Simulation summary

1. IrCo2Ni8 (space group No. 12), ε = -3% along [010], all other strain components zero: r2SCAN net spin moment 0.9 Bohr magnetons per atom
2. Rb2Pt3CmS6 (space group No. 69): r2SCAN+rVV10 Cm spin moment magnitude (with SOC) 6.45 Bohr magnetons, total spin moment (SOC included) 5.96 μB per formula unit
3. Li3InV2O8 (space group No. 146), start: r²SCAN: GW (G₀W₀@r2SCAN) theoretical bandgap 5.8 eV
4. Sr2CaSb2 (space group No. 164): r2SCAN+rVV10 band-gap shift per unit pressure -74.1 meV/GPa, theoretical volume deformation potential of the band gap aV 2.52 eV, theoretical slope of the minimum direct gap vs. ln(V/V0) -1.41 eV, modulus of hydrostatic compression 34.1 GPa
5. Y3Sc4 (space group No. 12): r2SCAN mean atoms-in-molecules (AIM) charge on Y 0.42 e, mean atoms-in-molecules (AIM) charge on Sc -0.22 e
6. Cr2GaB (space group No. 194): r2SCAN lowest optical-branch frequency at the BZ center (negative for an imaginary mode) 108.9 cm^-1
7. zinc tantalate (space group No. 44): r2SCAN upper bound on the polarization switching barrier 399 meV per atom, polar double-well depth (upper bound) 45.5 meV per atom, nonpolar reference energy per atom above the polar state 45.5 meV per atom
8. HfSe5 (space group No. 63): r2SCAN+D4 exfoliation energy (E_exf) 13.8 meV/Å^2, exfoliation energy without dispersion correction 3.95 meV/Å^2
9. BaCuAgGeS3Se (space group P1): WC (remark: doubtful: it includes the strain energy of another functional's geometry) ΔEf -0.8 eV per atom
10. Fm-3m NaF(100) contacted by Fm-3m LaTe(100): r2SCAN+rVV10 with HSE06 band edges (remark: this method failed a lab check: a barrier's change between two metals on one substrate) Schottky barrier to the conduction band 1.40 eV, Schottky barrier to the valence band 7.44 eV
11. C11H14N2O3 (space group No. 1): r2SCAN+rVV10 theoretical bandgap 2.7 eV
12. PbFeO(BO3) (space group No. 62), calculated at 600 K: r2SCAN+U phonon frequency at which cumulative κ_lat reaches 50% of the total 40 cm^-1, phonon frequency at which cumulative κ_lat reaches 90% of the total 242 cm^-1
13. Rb14Cu30Au15 (space group P4/mmm), wavelength: 633, thickness: 10: r2SCAN a* − b* 0.0
14. Pd3Zn (space group No. 139): r2SCAN width of the spectral range with hyperbolic behavior 0.00 eV, C* (CIE L*C*h) 3, color coordinate L* 83, color coordinate a* 0.00, b* 3, smallest eigenvalue of the plasma frequency tensor 3.95 eV
15. SrCu2S2 (space group No. 70): r2SCAN m*_DOS (electrons) 0.23 mₑ, 300 K effective density of conduction-band states NC 2.7e+18 per cm³, gap to the next-higher conduction band 0.03 eV, hole effective mass 0.64 mₑ, hole DOS effective mass 0.57 mₑ, effective density of states at the valence band edge at 300 K 1.1e+19 per cm³
16. 4H-carborundum, interstitial nitrogen: HSE06 (remark: N_i can rearrange into a lower defect) net spin magnetic moment ms at defect charge +2 1 Bohr magnetons, net spin magnetic moment ms at defect charge +1 0 Bohr magnetons, net spin magnetic moment ms at defect charge 0 1 Bohr magnetons, net spin magnetic moment ms at defect charge -1 0 Bohr magnetons